SrCuZnGe$_2$ (strontium copper zinc germanide) (No. 119) was studied in optB88-vdW, where its unit cell volume (Z = 2) equals 196.7 Å³ and its volume per atom equals 19.67 Å³.